Task: estimate the vdW-DF-cx result for hexagonal GdAgGe [P-62m, #189].
Answer: E_f -0.70 eV atom⁻¹

Q: What does DFT (r2SCAN) give for orthorhombic ZrMnIr (1 0 1) [Imma, #74] (a half-occupied layer of Mn termination above Zr)?
A: The displacement of surface manganese atoms away from the middle of the slab is 0.05 Å.

Task: estimate the DFT (PBEsol) result for orthorhombic KInS [Cmcm, #63].
Answer: wavenumber of the lowest-lying optical phonon at the Brillouin zone centre (negative if imaginary) 49.45 1/cm

Task: estimate the rVV10 result for LuSbI6 [C2] (remark: without LO-TO splitting).
Answer: highest phonon wavenumber at q = 0 (without LO–TO splitting) 152 1/cm

Task: estimate the r2SCAN+rVV10 result for R-3m KPrS2(0001) on P63/mmc MoS2(0001).
Answer: work of separation per unit area 0.253 J m-2, d_min (film–substrate) 3.23 Å and interfacial dipole energy -2.02 eV

Task: estimate the DFT (r2SCAN) result for monoclinic Pb₂RuF₈ [C2/m, #12].
Answer: effective mass of electrons along the crystallographic a axis 42 m_0

Q: What does DFT (r2SCAN) give for hexagonal Zr₃NiRhPtAl₃ [P-6, #174]?
A: The DOS at E_F with SOC is 0.41 per eV per atom and the cohesive energy E_c including the spin-orbit interaction is 5.64 eV atom⁻¹.

Task: estimate the DFT (r2SCAN) result for orthorhombic TiNb₂Rh₃ [Cmmm, #65].
Answer: n(Ti 3d) per atom summed over filled states 2.7, centre of gravity of the occupied Ti 3d states with respect to the Fermi energy -2.73 eV, n(Nb 4d) per atom summed over filled states 4.1, centre of gravity of the occupied Nb 4d states with respect to the Fermi energy -2.67 eV, n(Rh 4d) per atom summed over filled states 8.2 and centre of gravity of the occupied Rh 4d states with respect to the Fermi energy -3.36 eV

Q: What does DFT (r2SCAN) give for Rh₂O₃(II) (T = 300 K)?
A: The phonon thermal conductivity in the a direction inside one 100 nm grain is 19 W m⁻¹ K⁻¹, the intragrain lattice thermal conductivity along b for a grain size of 100 nm is 22 W m⁻¹ K⁻¹ and the c-axis lattice thermal conductivity of a single 100 nm grain is 24 W m⁻¹ K⁻¹.

Q: What does DFT (r2SCAN) give for trigonal AgCuBr₆ [P312, #149]?
A: The average volume per atom is 25.6 Å³/atom.

Task: estimate the r2SCAN + SOC result for YFe2Co [R-3m].
Answer: magnetization due to electron spin 1.11 T

Q: What does DFT (r2SCAN) give for orthorhombic CdTe [Pmmn, #59]?
A: The wavenumber of the lowest-lying optical phonon at the Brillouin zone centre (negative if imaginary) is 22.62 1/cm, the directionally averaged lattice thermal conductivity κ_L at room temperature is 1.084 W m⁻¹ K⁻¹ and the κ_l,avg (300 K, no isotope scattering) is 1.090 W m⁻¹ K⁻¹.
Measurements on CdTe (zincblende, F-43m) find a thermal conductivity of 0.06 W/(cm K), or 6 W/(m K).

Q: What does DFT (r2SCAN) give for orthorhombic NbCo₆Al₅ [Cmmm, #65]?
A: The n(Nb 4d) per atom summed over filled states is 4.3, the centre of gravity of the occupied Nb 4d states with respect to the Fermi energy is -3.49 eV, the n(Co 3d) per atom summed over filled states is 8.0, the centre of gravity of the occupied Co 3d states with respect to the Fermi energy is -2.26 eV, the n(Al 3p) per atom summed over filled states is 2.4 and the centre of gravity of the occupied Al 3p states with respect to the Fermi energy is -4.25 eV.

Task: estimate the hybrid DFT (HSE06) result for As on Se's site in ternary skutterudite Rh2Ge3Se3 [R-3] (site 18f at 0.02 0.19 0.33).
Answer: acceptor level (0/1−) above E_v 0.00 eV and acceptor level (0/1−) below E_c 0.97 eV

Task: estimate the r2SCAN+rVV10 with HSE06 band edges result for a cubic LiCl (100)/tetragonal CaMoO₄ (001) stack.
Answer: valence band offset E_v(film) − E_v(substrate) 0.634 eV and conduction band offset E_c(film) − E_c(substrate) 3.71 eV

Q: What does r2SCAN + SOC give for electrons in BiAsO4 [P21/c]?
A: The (S²σ/τ)_max at room temperature is 9.4 ×10¹⁰ W/(m K² s), the (S²σ/τ)_max at T = 600 K is 20 ×10¹⁰ W/(m K² s) and the (S²σ/τ)_max at T = 900 K is 24 ×10¹⁰ W/(m K² s).

Q: What does DFT (r2SCAN) give for the Oᵢ–Si_Ge complex in diamond-cubic Ge [Fd-3m, #227]?
A: The binding energy (positive = bound) for Si_Ge⁰ + Oᵢ⁰ ⇌ (Si_Ge–Oᵢ)⁰ is 0.93 eV.

Task: estimate the r2SCAN+rVV10 result for cubic Ir (111)/cubic BaTe (100) (remark: this method failed a lab check: work of separation).
Answer: work of separation per unit area 1.47 J m-2

Q: What does HSE06 with spin-orbit coupling where it matters, at 300 K give for cubic Er₂Sn₂O₇ [Fd-3m, #227] (remark: without spin-orbit coupling)?
A: The HSE06 electron DOS mass is 0.34 m_0.

Q: What does r2SCAN+rVV10 give for monoclinic Ti₃CTe₃ [P2₁/m, #11]?
A: The E_f is -0.83 eV atom⁻¹.

Q: What does DFT (r2SCAN) give for orthorhombic WCu₄Al [Cmmm, #65]?
A: The density is 10.12 g/cm^3, the average nearest-neighbor distance is 2.548 Å, the lattice constant a is 3.733 Å, the lattice parameter c is 3.758 Å and the W-site bond length averaged over the 10 nearest neighbours is 2.648 Å.

Q: What does DFT (r2SCAN) give for orthorhombic W₂O₃(PO₄)₂ [Pnnm, #58]?
A: The electron band mass is 3.60 m_0.

Q: What does PBEsol+DMFT give for orthorhombic Mn₅Ga₆ [Immm, #71]?
A: The largest long-lived d-shell local moment in the paramagnetic state is 2.686 μB and the largest instantaneous d-shell magnetic moment is 3.052 μB.

Q: What does hybrid DFT (HSE06) give for PdPbF6 [R-3m]?
A: The E_f is -1.78 eV atom⁻¹.